Q: What does DFT-PBEsol give for HfZrS4 (P4/nbm)?
A: The unit cell volume is 238.5 Å³, the number of formula units Z is 2 and the volume per atom is 19.87 Å³.

Task: estimate the vdW-DF3-opt1 result for Pt2CuSi (P4/mmm).
Answer: cell volume (4 atoms) 54.78 Å³

Q: What does r²SCAN+rVV10 give for MgAl(HAsO4)(AsO4)·2H2O (P21)?
A: The volume of the conventional unit cell (38 atoms) is 392.9 Å³ and the volume per atom is 10.34 Å³.

Task: estimate the PET-OMat-S (machine-learned potential) result for NbTiCN (P-6m2).
Answer: volume of the unit cell (8 atoms) 88.17 Å³

Task: estimate the DFT (r2SCAN) result for w-InN.
Answer: conventional cell volume 62.56 Å³, number of atoms in the cell 4 and volume per atom 15.64 Å³

Task: estimate the PET-MAD-S 1.6 (machine-learned potential) result for Sn4Se7S (P1).
Answer: unit cell volume 373.9 Å³ and number of formula units Z 1

Q: What does DFT-PBEsol give for Zr2VRu3Si3 (Amm2)?
A: The cell volume (18 atoms) is 266.4 Å³.

Q: What does hybrid DFT (HSE06) give for IrGe (P21/c)?
A: The unit cell volume (8 atoms) is 119.0 Å³.

Task: estimate the PET-OMat-S (machine-learned potential) result for Ag3In2 (Fddd).
Answer: cell volume V 836.1 Å³, number of formula units Z 8 and volume per atom 20.90 Å³

Q: What does DFT (r2SCAN) give for LiBeBO3 (P-1)?
A: The unit cell volume (Z = 2) is 101.0 Å³ and the volume per atom is 8.420 Å³.

Task: estimate the DFT-PBE result for CsAuHg (F-43m).
Answer: unit cell volume 529.4 Å³ and number of atoms in the cell 12

Q: What does optPBE-vdW give for SnGe2 (I41/amd)?
A: The cell volume V (12 atoms) is 339.5 Å³ and the volume per atom is 28.29 Å³.

Task: estimate the DFT (r2SCAN) result for Y2AgS (Cmcm).
Answer: cell volume 369.1 Å³ and number of formula units Z 4

Q: What does EAM (force field) give for TaAg3Al2 (P63/mmc) (remark: doubtful: it relaxed to a cell whose proportions differ from the given one's by over 8%)?
A: The unit cell volume is 215.7 Å³ and the number of formula units Z is 2.

Task: estimate the r²SCAN+rVV10 result for orthorhombic BaGeO3.
Answer: conventional cell volume 334.8 Å³, number of atoms in the cell 20 and volume per atom 16.74 Å³

Task: estimate the DFT-PBEsol result for ScAg4 (I4/m).
Answer: cell volume V 171.8 Å³ and number of formula units Z 2